DFT results

Task: estimate the r2SCAN result for monoclinic CaY2Pd4Ga2 (C2/m).
Answer: width of hyperbolic range 0.00 eV and mean interband ε2 from 800 to 2500 nm 42

Q: What does r2SCAN give for tetragonal Ag2Ga2Bi (P4/mbm)?
A: The width of hyperbolic range is 0.00 eV and the mean interband ε2 from 800 to 2500 nm is 79.

Task: estimate the r2SCAN result for Mg3In4Al (I4/mmm).
Answer: width of hyperbolic range 0.00 eV and mean interband ε2 from 800 to 2500 nm 55

Task: estimate the r2SCAN result for monoclinic Sc2Pt2Si (C2/c).
Answer: width of hyperbolic range 0.00 eV and mean interband ε2 from 800 to 2500 nm 42